Simulation summary

LaCoTcO6 (P312) / r2SCAN+U / electron density-of-states effective mass: 14 m₀ / 300 K effective density of conduction-band states NC: 1.4e+21 cm⁻³ / splitting between the lowest CB and the next like-spin CB: 0.00 eV / effective hole mass: 11 m₀ / hole DOS effective mass: 11 m₀ / NV (300 K): 9.2e+20 cm⁻³
monoclinic rubidium potassium silver arsenide (RbKAgAs) (P21/m, monoclinic) / r2SCAN+rVV10 / electron density-of-states effective mass: 0.57 m₀ / 300 K effective density of conduction-band states NC: 1.1e+19 cm⁻³ / spacing of the two lowest CBs: 0.13 eV / effective hole mass: 4.2 m₀ / hole DOS effective mass: 6.8 m₀ / NV (300 K): 4.4e+20 cm⁻³
monoclinic C6H8N10 (P21/c, monoclinic) / r2SCAN+rVV10 / electron density-of-states effective mass: 3.5 m₀ / 300 K effective density of conduction-band states NC: 1.6e+20 cm⁻³ / spacing of the two lowest CBs: 0.00 eV / effective hole mass: 5.3 m₀ / hole DOS effective mass: 8.3 m₀ / NV (300 K): 6e+20 cm⁻³
rhombohedral lithium iron plutonium oxide (Li2FePuO6) (R3, rhombohedral) / r2SCAN+U / electron density-of-states effective mass: 1.6 m₀ / 300 K effective density of conduction-band states NC: 5.1e+19 cm⁻³ / splitting between the lowest CB and the next like-spin CB: 0.30 eV / energy of the opposite-spin conduction band minimum above the CBM: 0.25 eV / effective hole mass: 3.4 m₀ / hole DOS effective mass: 5.4 m₀
orthorhombic aluminium titanate (Cmc21, orthorhombic) / r2SCAN / electron density-of-states effective mass: 7.7 m₀ / 300 K effective density of conduction-band states NC: 5.3e+20 cm⁻³ / spacing of the two lowest CBs: 0.00 eV / effective hole mass: 2.6 m₀ / hole DOS effective mass: 5.4 m₀ / NV (300 K): 3.2e+20 cm⁻³
rhombohedral rubidium lanthanum plutonium sulfide (Rb3La3PuS8) (R-3m, rhombohedral) / r2SCAN+rVV10 / electron density-of-states effective mass: 8.6 m₀ / 300 K effective density of conduction-band states NC: 6.3e+20 cm⁻³ / splitting between the lowest CB and the next like-spin CB: 0.10 eV / energy of the opposite-spin conduction band minimum above the CBM: 1.12 eV / effective hole mass: 2.1 m₀ / hole DOS effective mass: 2.0 m₀
ZrV4S8 (P63/mmc) / r2SCAN / electron density-of-states effective mass: 5.1 m₀ / 300 K effective density of conduction-band states NC: 2.9e+20 cm⁻³ / splitting between the lowest CB and the next like-spin CB: 0.00 eV / effective hole mass: 2.5 m₀ / hole DOS effective mass: 2.5 m₀ / NV (300 K): 1e+20 cm⁻³
tetragonal cesium potassium magnesium fluoride (CsKMgF4) (I4mm, tetragonal) / r2SCAN / electron density-of-states effective mass: 0.57 m₀ / 300 K effective density of conduction-band states NC: 1.1e+19 cm⁻³ / spacing of the two lowest CBs: 1.25 eV / effective hole mass: 2.6 m₀ / hole DOS effective mass: 6.7 m₀ / NV (300 K): 4.4e+20 cm⁻³
Cu2TcBr6 (R-3) / r2SCAN+rVV10 / electron density-of-states effective mass: 3.1 m₀ / 300 K effective density of conduction-band states NC: 1.4e+20 cm⁻³ / splitting between the lowest CB and the next like-spin CB: 0.06 eV / effective hole mass: 2.8 m₀ / hole DOS effective mass: 6.4 m₀ / NV (300 K): 4.1e+20 cm⁻³
hexagonal cesium manganese iodide (P63/mmc, hexagonal) / r2SCAN+U+rVV10 / electron density-of-states effective mass: 1.2 m₀ / 300 K effective density of conduction-band states NC: 3.4e+19 cm⁻³ / splitting between the lowest CB and the next like-spin CB: 0.01 eV / effective hole mass: 1.9 m₀ / hole DOS effective mass: 4.4 m₀ / NV (300 K): 2.3e+20 cm⁻³
orthorhombic LiPaGeS4 (Imma, orthorhombic) / r2SCAN / electron density-of-states effective mass: 7.9 m₀ / 300 K effective density of conduction-band states NC: 5.5e+20 cm⁻³ / spacing of the two lowest CBs: 0.08 eV / effective hole mass: 0.92 m₀ / hole DOS effective mass: 3.6 m₀ / NV (300 K): 1.7e+20 cm⁻³
CaBi2PtO6 (R3) / r2SCAN / electron density-of-states effective mass: 1.7 m₀ / 300 K effective density of conduction-band states NC: 5.3e+19 cm⁻³ / spacing of the two lowest CBs: 0.80 eV / effective hole mass: 2.4 m₀ / hole DOS effective mass: 2.5 m₀ / NV (300 K): 1e+20 cm⁻³